DFT results

Crystal, Space group, Case, Functional, Remark, Result
BaSbO2At, Cmcm, -, r²SCAN+rVV10, -, CBM effective mass 0.74 m₀
cubic zinc telluride, F-43m, "Te-on-Zn antisite, defect formation energy minimized over growth conditions", r²SCAN+rVV10 with HSE06 band edges, -, E_form at the VBM (q = +2) 1.17 eV; E_form at the VBM (q = +1) 1.33 eV; E_form at the VBM (q = 0) 1.92 eV; E_form at the VBM (q = -1) 3.34 eV; E_form at the VBM (q = -2) 4.84 eV
trigonal B2 O25 S6 Zn4, P-3, -, DFT-r2SCAN, -, B/G 1.75; longitudinal elastic wave velocity (v_l) 5.80 km/s; transverse elastic wave velocity v_t 3.31 km/s; mean acoustic wave velocity 3.67 km/s; θ_D 488 K; minimum phonon thermal conductivity 1.4 W/m·K
orthorhombic Hf4Ni3Pt intermetallic, Pmm2, -, DFT-r2SCAN, -, minimum Ni–Ni interatomic distance 2.63 Å; nearest-neighbour Hf–Ni distance 2.65 Å; nearest-neighbour Hf–Pt distance 2.70 Å
tetragonal Bi1 Ca4 O1 P1, I4mm, -, DFT-r2SCAN, -, splitting of the top two valence bands 0.00 eV
tetragonal Ca3 Cl2 Cu2 O4, I4/mmm, -, DFT-r2SCAN, -, maximum phonon wavenumber 664 cm-1; maximum ω_LO(Γ) 662 cm-1; mean phonon frequency 260 cm-1; Debye temperature from the mean phonon frequency 498 K; largest gap in the phonon spectrum 0 cm-1; vibrational energy at 0 K 48.3 meV per atom
hexagonal indium mononitride, P-6m2, -, rSCAN, -, density of states within about 0.2 eV of the Fermi energy 0.101 states/eV per atom
trigonal yttrium iron zinc germanide (YFeZnGe2), P3m1, -, DFT-r2SCAN, -, maximum local magnetic moment 3.09 Bohr magnetons; saturation magnetization 0.00 T; abs(P(E_F)) 0.00 %; min(E_non-FM) − E_FM -166 meV per magnetic atom
ZrOsSi, Pnma, -, r²SCAN with spin–orbit coupling, "The undoped crystal's own electrons and holes change the coefficient by 10 μV/K or more up to 10²⁰ per cm³ at 300 K, up to 10²¹ at 600 K and up to 10²¹ at 900 K, and the second set's often at heavier doping and lower temperature too. Those values, of which some even have their sign reversed, hang on the overlap, and on giving electrons and holes the same relaxation time. HSE06 gives these bands a gap of 0.02 eV", intrinsic Seebeck coefficient at 300 K 1 μV/K; intrinsic Seebeck coefficient at 600 K -10 μV/K; intrinsic Seebeck coefficient at 900 K -26 μV/K
monoclinic La2 O9 Si1 Sn2, C2/m, -, DFT-r2SCAN, -, formation energy from the elements -2.84 eV atom⁻¹
monoclinic As1 Br2 Cd3 I1, Pm, -, r²SCAN+rVV10, -, nearest-neighbour Cd–As distance 2.54 Å; nearest-neighbour Cd–Br distance 2.71 Å; nearest-neighbour Cd–I distance 2.77 Å
rhombohedral thorium plutonium bromide (ThPuBr6), R-3, -, r²SCAN+rVV10, -, hull distance 73 meV per atom; cohesive energy of the solid 4.22 eV atom⁻¹; calculated density 5.59 g/cm3; formation energy with SOC -1.813 eV atom⁻¹
LaBiOS2, P4/nmm, -, r²SCAN+rVV10, -, layer exfoliation energy 35.6 meV/Å^2; energy per atom required to isolate a layer from the bulk 58 meV per atom; monolayer IP 5.31 eV; electron affinity E_EA of the free-standing monolayer 4.17 eV
NaIn2NpCl6, C2/m, -, r²SCAN+rVV10, -, hull distance 66 meV per atom; cohesive energy of the solid 3.70 eV atom⁻¹; calculated density 3.97 g/cm3; formation energy with SOC -1.756 eV atom⁻¹
hexagonal hafnium zirconium copper antimonide (Hf3Zr3CuSb2), P-62m, -, DFT-r2SCAN, -, "optical dielectric constant (real part, 633 nm) 5.0; imaginary dielectric function ε_2(633 nm) 18"
orthorhombic barium zinc manganese selenide (BaZnMnSe3), Cmcm, at a temperature of 300 K, r²SCAN+rVV10, -, frequency ω at which the normalized cumulative κ_L of 100 nm grains reaches 50% 59 cm-1; frequency ω at which the normalized cumulative κ_L of 100 nm grains reaches 90% 124 cm-1
tetragonal strontium magnesium vanadium oxide (SrMg2V2O8), I41cd, at a temperature of 300 K, DFT-r2SCAN, -, phonon frequency at which cumulative κ_lat reaches 50% of the total 54 cm-1; phonon frequency at which cumulative κ_lat reaches 90% of the total 298 cm-1
monoclinic H6 Mg1 O16 S4, P21/c, -, r²SCAN+rVV10, -, hull distance 0.0 meV per atom; cohesive energy of the solid 4.19 eV atom⁻¹; calculated density 2.41 g/cm3
tetragonal Zr2Co2Al intermetallic, P4/mbm, -, DFT-r2SCAN, -, bare intraband plasma frequency ħω_p 2.76 eV; minimum unscreened plasma energy over polarizations 2.52 eV; ħω of the lowest plasmon 16.38 eV; absorptance averaged over the solar spectrum in the opaque limit 41 %; daylight transmittance of a 10 nm film 18 %; width of the hyperbolic frequency range 0.00 eV
rhombohedral P3 S1 Zr4, R-3m, -, DFT-r2SCAN, -, bulk modulus B_0 130 GPa
trigonal manganese niobium oxide (Mn3Nb6O11), P-3m1, -, r²SCAN+U, -, calculated energy gap 0.59 eV
orthorhombic scandium zirconium nitride (Sc2ZrN3), Immm, (103) surface plane, DFT-r2SCAN, -, surface energy per unit area 1.47 J m⁻²
LiGeBS4, I-4, -, DFT-r2SCAN, -, hull distance 3 meV per atom; cohesive energy of the solid 4.06 eV atom⁻¹; calculated density 2.72 g/cm3
tetragonal barium lanthanum palladium oxide (BaLa2PdO5), P4/mbm, "N-on-O substitution, Wyckoff position 8k (0.36, 0.86, 0.24)", DD-RSH-CAM, -, (+/0) level relative to the valence band maximum 1.75 eV; (+/0) level's depth below the conduction band minimum 3.65 eV; (0/-) level relative to the valence band maximum 2.41 eV; (0/-) level's depth below the conduction band minimum 2.98 eV